Simulation summary

* Eu4OI6 in P63mc: r²SCAN+rVV10 ΔHf -2.12 eV atom⁻¹
* Ti3BO in Pnma, (120) surface: DFT-r2SCAN WF 3.55 eV
* La2RuZn in Amm2: DFT-r2SCAN interband contribution to ε2 at 3 eV 14, interband contribution to ε2 at 5 eV 5.2
* TlBiCdSe₃ in #11: r²SCAN+rVV10 theoretical bandgap 1.43 eV
* Al₂O₃ in #15: r²SCAN+SOC spin-orbit-induced spin splitting in the valence band 0.00 meV, VB spin-splitting coefficient α 0.00 eV Å, energy separation of the spin-split conduction bands 0.00 meV, coefficient α of the linear-in-k spin splitting in the conduction band 0.00 eV Å
* Sc₃RhZn₃Ge₂ in #189: DFT-r2SCAN interband contribution to ε2 at 3 eV 17, interband contribution to ε2 at 5 eV 9.1
* CaFe₂Sb₂(PO₄)₆ in #148: r²SCAN+U F_vib(50 K) 93 meV/atom, F_vib(100 K) 92 meV/atom, F_vib(200 K) 84 meV/atom, F_vib(298 K) 71 meV/atom, F_vib(600 K) -1 meV/atom, F_vib(1000 K) -147 meV/atom
* HfNbW₂C₄ in #25: DFT-PBEsol (remark: without LO-TO splitting) maximum zone-center phonon frequency (no LO-TO splitting) 698 cm^-1
* Pb₂SnF₈ in #12: r²SCAN shifted to the HSE06 gap refractive index n along [010] at λ = 589 nm 1.64, RI (λ = 589 nm, ⊥ ab plane) 1.67, refractive index for 589 nm light polarised parallel to the a-axis 1.67
* Ti₅Nb₅Sb₆ in #38: DFT-r2SCAN average QTAIM atomic volume of Ti 11.8 Å³, average QTAIM atomic volume of Nb 18.4 Å³, average QTAIM atomic volume of Sb 25.8 Å³
* PdSnF₆ in #166: vdW-DF-C09 volume per atom 12.9 Å^3/atom
* TiPtZnIn in #216: DFT-PBEsol (remark: without LO-TO splitting) maximum zone-center phonon frequency (no LO-TO splitting) 184 cm^-1
* BaLu₂O₄ in #62, La_{Ba}: r²SCAN with HSE06 band edges (remark: further charges may be stable) number of unpaired electrons in the +1 charge state 0.00, number of unpaired electrons in the 0 charge state 1
* SrPdCuSb2 in P4/nmm: DFT-r2SCAN Re(ε) at 633 nm -4.9, imaginary relative permittivity (2nk) at 633 nm 7.1
* CePt in #63: AM05 theoretical bandgap 0.00 eV [measured: band gap 0 eV (CrB type, a metal, no gap)]
* Al6PAs3Sb2 in P3m1: DFT-r2SCAN frequency of the lowest Γ-point optical mode (negative values denote imaginary frequencies) 39.63 cm^-1, average lattice thermal conductivity at 300 K 35.07 W/(m K), κ_lat ⊥ c at 300 K 42.84 W/(m K), isotropic average of the lattice thermal conductivity tensor at 300 K in the absence of isotopic disorder 35.60 W/(m K)